At the DFT (r2SCAN) level, Ca2Cu4GeP3 [P-4m2] shows a unit-cell volume of 159.9 Å³ and a number of formula units Z of 1.
According to LAK, B2NP [P-4m2] has a unit cell volume of 69.92 Å³, a number of formula units Z of 2 and a volume per atom of 8.740 Å³.